Calculations on K$_{2}$Na(NH$_{2}$)$_{3}$ (P4$_{2}$/m) with r²SCAN shifted to the HSE06 gap yield a static refractive index n(0) of 1.56, a high-frequency dielectric constant ε$_{∞}$ of 2.42, a 589 nm refractive index of 1.58, a birefringence Δn at long wavelengths of 0.007, a birefringence at a wavelength of 589 nm of 0.009 and an Abbe value of 28.

With r²SCAN shifted to the HSE06 gap, we obtain for Al1 Ce3 Mn1 S7 (P6₃) a static refractive index n(0) of 2.35, a high-frequency dielectric constant ε$_{∞}$ of 5.50, a 589 nm refractive index of 2.44, a birefringence Δn at long wavelengths of 0.015, a birefringence at a wavelength of 589 nm of 0.017 and an Abbe value of 19.

With r²SCAN shifted to the HSE06 gap, we obtain for Tl$_{3}$Al$_{2}$(PO$_{4}$)$_{3}$ (Pnma) a static refractive index n(0) of 1.83, a high-frequency dielectric constant ε$_{∞}$ of 3.35, a 589 nm refractive index of 1.87, a birefringence Δn at long wavelengths of 0.047, a birefringence at a wavelength of 589 nm of 0.059 and an Abbe value of 31.

Calculations on Ca$_{3}$UN$_{4}$ (P2/c) with r²SCAN shifted to the HSE06 gap yield a static refractive index n(0) of 2.45, a high-frequency dielectric constant ε$_{∞}$ of 6.00, a 589 nm refractive index of 2.60, a birefringence Δn at long wavelengths of 0.138, a birefringence at a wavelength of 589 nm of 0.163 and an Abbe value of 12.

With r²SCAN+rVV10 shifted to the HSE06 gap, we obtain for CsNiPS$_{4}$ (I4/mcm) a static refractive index n(0) of 1.95, a high-frequency dielectric constant ε$_{∞}$ of 3.78, a 589 nm refractive index of 2.01, a birefringence Δn at long wavelengths of 0.317, a birefringence at a wavelength of 589 nm of 0.380 and an Abbe value of 18.

With r²SCAN+rVV10 shifted to the HSE06 gap, we obtain for C10H5ClO3 (P-1) a static refractive index n(0) of 1.84, a high-frequency dielectric constant ε$_{∞}$ of 3.37, a 589 nm refractive index of 1.89, a birefringence Δn at long wavelengths of 0.558, a birefringence at a wavelength of 589 nm of 0.630 and an Abbe value of 20.

With r²SCAN+rVV10 shifted to the HSE06 gap, we obtain for arsenic(III) acetate (R3c) a static refractive index n(0) of 1.62, a high-frequency dielectric constant ε$_{∞}$ of 2.62, a 589 nm refractive index of 1.64, a birefringence Δn at long wavelengths of 0.059, a birefringence at a wavelength of 589 nm of 0.065 and an Abbe value of 47.

Calculations on NaCd(BF$_{4}$)F$_{2}$ (C2) with r²SCAN shifted to the HSE06 gap yield a static refractive index n(0) of 1.40, a high-frequency dielectric constant ε$_{∞}$ of 1.96, a 589 nm refractive index of 1.41, a birefringence Δn at long wavelengths of 0.015, a birefringence at a wavelength of 589 nm of 0.016 and an Abbe value of 92.

With r²SCAN+rVV10 shifted to the HSE06 gap, we obtain for Ge$_{3}$SeS$_{2}$ (P2$_{1}$/m) a static refractive index n(0) of 3.53, a high-frequency dielectric constant ε$_{∞}$ of 12.5, a 589 nm refractive index of 4.34, a birefringence Δn at long wavelengths of 0.336, a birefringence at a wavelength of 589 nm of 0.851 and a threshold energy for direct absorption of 1 per micrometer of 1.32 eV.

With r²SCAN+rVV10 shifted to the HSE06 gap, we obtain for WMo3Se4S4 (P3m1) a static refractive index n(0) of 3.54, a high-frequency dielectric constant ε$_{∞}$ of 12.5, a 589 nm refractive index of 4.51, a birefringence Δn at long wavelengths of 0.770, a birefringence at a wavelength of 589 nm of 1.695 and a threshold energy for direct absorption of 1 per micrometer of 1.85 eV.

With r²SCAN+rVV10 shifted to the HSE06 gap, we obtain for K$_{3}$AlP$_{2}$ (P-1) a static refractive index n(0) of 2.32, a high-frequency dielectric constant ε$_{∞}$ of 5.40, a 589 nm refractive index of 2.64, a birefringence Δn at long wavelengths of 0.171, a birefringence at a wavelength of 589 nm of 0.349 and a threshold energy for direct absorption of 1 per micrometer of 1.82 eV.

With r²SCAN+U+rVV10 shifted to the HSE06 gap, we obtain for Ti$_{2}$I$_{5}$Br (Amm2) a static refractive index n(0) of 2.28, a high-frequency dielectric constant ε$_{∞}$ of 5.20, a 589 nm refractive index of 2.53, a birefringence Δn at long wavelengths of 0.185, a birefringence at a wavelength of 589 nm of 0.292 and a threshold energy for direct absorption of 1 per micrometer of 2.28 eV.

Calculations on Bi2WO6 (P42/mnm) with r²SCAN shifted to the HSE06 gap yield a static refractive index n(0) of 2.60, a high-frequency dielectric constant ε$_{∞}$ of 6.77, a 589 nm refractive index of 2.86, a birefringence Δn at long wavelengths of 0.341, a birefringence at a wavelength of 589 nm of 0.483 and a threshold energy for direct absorption of 1 per micrometer of 2.74 eV.

With r²SCAN+rVV10 shifted to the HSE06 gap, we obtain for K2BaI4 (C2/m) a static refractive index n(0) of 1.75, a high-frequency dielectric constant ε$_{∞}$ of 3.07, a 589 nm refractive index of 1.79, a birefringence Δn at long wavelengths of 0.034, a birefringence at a wavelength of 589 nm of 0.038 and an Abbe value of 25.

With r²SCAN+U+rVV10 shifted to the HSE06 gap, we obtain for CsYMnCl6 (P312) a static refractive index n(0) of 1.64, a high-frequency dielectric constant ε$_{∞}$ of 2.70, a 589 nm refractive index of 1.66, a birefringence Δn at long wavelengths of 0.006, a birefringence at a wavelength of 589 nm of 0.007 and an Abbe value of 42.

With r²SCAN+rVV10 shifted to the HSE06 gap, we obtain for NH₄F·NH₃ (Pca2₁) a static refractive index n(0) of 1.41, a high-frequency dielectric constant ε$_{∞}$ of 1.99, a 589 nm refractive index of 1.42, a birefringence Δn at long wavelengths of 0.018, a birefringence at a wavelength of 589 nm of 0.019 and an Abbe value of 76.